Calculated properties

According to PBEsol+DMFT, rhombohedral zinc manganese chromium oxide (ZnMn<sub>2</sub>CrO<sub>6</sub>) in R3 (biaxially strained by +1.5% in the (0001) plane, cell otherwise fixed) has a largest lasting moment of a d shell in the paramagnet of 3.786 μB and a largest instantaneous moment of a d shell of 3.888 μB.